First-principles data

Formula & Space group & System & experiment & Method & Fundamental gap from single-shot GW on top of r²SCAN [eV] & Minimum spin-conserving direct band gap (r2SCAN+G0W0) [eV] & Splitting between majority- and minority-spin conduction band minima in r²SCAN-based G0W0 [eV] & VBM spin splitting from G0W0 with an r2SCAN starting point [eV] \\
\hline
NiO & Fm-3m & start: r²SCAN & band gap = 4.0 eV (NaCl type) & G0W0@r2SCAN & 3.66 & 4.00 & 0.00 & 0.00 \\